Computed values

According to r2SCAN meta-GGA, Co2SiV [Fm-3m, #225] has a c12 of 197.8 GPa, a c44 of 157.2 GPa, a largest atomic spin magnetic moment of 1.196 Bohr magnetons and a ν_VRH of 0.301.